Computed values

compound	space group	case	functional	remark	result
Ti2RuMoC4	P2/m	-	r2SCAN-L	doubtful: it includes the strain energy of another functional's geometry	enthalpy of formation -0.35 eV atom⁻¹
ε-Bi₂O₃	-	O self-interstitial (Oᵢ)	DD-RSH-CAM	-	transition level ε(2+/+) measured from the VBM 0.88 eV; transition level ε(2+/+) measured down from the CBM 3.07 eV; transition level ε(-/2-) measured from the VBM 2.07 eV; transition level ε(-/2-) measured down from the CBM 1.87 eV
AgZn2GaSe4	I-4	-	DD-RSH-CAM with spin-orbit coupling	-	calculated excess of the smallest direct bandgap over the fundamental bandgap at the DD-RSH-CAM level 0.00 eV
SrHI	P4/nmm	sheet, 2 layers	r2SCAN+D3(BJ)-ATM	-	cleavage energy Ecl 0.23 J/m^2